Calculated properties

| formula | symmetry | system | theory | band gap in RPBE [eV] |
|---|---|---|---|---|
| Ti5ZrN6 | C2/m | compare: mixture | RPBE | 0.00 |